Simulation summary

| formula | symmetry | functional | result |
|---|---|---|---|
| KAgI2 | Cmc21 | DFT (PBEsol) | cell volume (Z = 4) 588.6 Å³ |
| monoclinic ordered ZnS₀.₂₅Se₀.₇₅ | Cm | MACE-MPA-0 (machine-learned potential) | volume of the unit cell (16 atoms) 366.4 Å³ |
| trigonal Ca₂RuIn | P3m1 | r2SCAN meta-GGA | unit-cell volume 2147 Å³; number of atoms in the cell 80 |
| monoclinic Li₂FeF₄ | P2₁/c | r²SCAN+U | volume of the unit cell 137.1 Å³; number of atoms in the cell 14 |
| tetragonal Sc₂V₅Fe₄Ni₂Sb₇ | I-4m2 | DFT (PBEsol) | volume of the conventional unit cell (Z = 2) 678.0 Å³ |
| hexagonal Rh₂B₃ | P6₃/mmc | DFT (PBEsol) | conventional cell volume 95.90 Å³; number of atoms in the cell 10 |
| tetragonal Pd₅AuGe | P4/mmm | r2SCAN meta-GGA | volume of the unit cell 111.3 Å³; number of atoms in the cell 7 |
| tetragonal magnesium tin nitride | I-42d | r2SCAN meta-GGA | cell volume V 223.2 Å³; number of formula units Z 4 |